Simulation summary

crystal; space group; system; functional; result
InY₂RbS₄; P6̄m2, #187; -2% equibiaxial strain in (112̄0); r2SCAN; "frequency of the lowest Γ-point optical mode (negative values denote imaginary frequencies) 41.44 cm^-1; orientationally averaged electronic relative permittivity εr,∞ 5.804; long-wavelength refractive index n∞ averaged over polarisation directions 2.409"
TaCsN₂; I4̄2d, #122; -; r2SCAN; atomic volume 21.3 Å^3/atom
Al₇GaLa₇TlO₂₄(112̄0); R3, #146; -; r2SCAN; surface energy γ 1.41 J/m2
Yb2PdAuSb2; P-4m2; -; SevenNet-l3i5 (machine-learned potential); frequency of the lowest Γ-point optical mode (negative values denote imaginary frequencies) 33.13 cm^-1
Zn₂Ag₄Ca; I4/mmm, #139; -; PBEsol; heat of formation -0.18 eV atom⁻¹
C7H19Cl2CuN3; P-1; -; r²SCAN+rVV10; VB1–VB2 splitting in the spin channel of the VBM 0.00 eV
Ba2CrTaO6; Fm-3m; -; r²SCAN+U; electron band mass 0.70 mₑ
Al₂Au₃NiZr₂; P3m1, #156; -; r2SCAN; "Vzz at the Ni nucleus 3.73 ×10²¹ V/m²; EFG asymmetry parameter η at the Ni site 0.00; abs(CQ) for Ni 14.6 MHz; maximum nickel nuclear quadrupole resonance (NQR) frequency 7.31 MHz"
Ga₈In₃; Immm, #71; -; r2SCAN; "In 5s partial density of states at the Fermi level per eV per In atom 0.18; In 5p partial density of states at the Fermi level per eV per In atom 0.25; Ga 4s partial density of states at the Fermi level per eV per Ga atom 0.063; Ga 4p partial density of states at the Fermi level per eV per Ga atom 0.25"
Mn₃Nb; R3̄m, #166; -; r2SCAN; "relative change in magnetic moment per unit volumetric strain, (dM/M)/(dV/V) 1.81; hydrostatic bulk modulus 81.2 GPa"
Pt₆Ni₅Co; Immm, #71; -; r2SCAN; heat of formation -0.14 eV atom⁻¹
Ce₂N₂S; P3̄m1, #164; -; r2SCAN; VB1–VB2 splitting 0.54 eV